Simulation summary

Calculations on CaZnSe₂ [P4̄m2, No. 115] with r²SCAN+rVV10 yield a magnetic moment of 0.00 μB per atom.
With AMSET in r²SCAN with spin-orbit coupling, we obtain for BaCdTe2 [I4/mcm] (temperature: 300, carriers: electrons, doping: 19) a thermoelectric power from AMSET for 10¹⁹ electrons/cm³ at 300 K of -314 uV/K.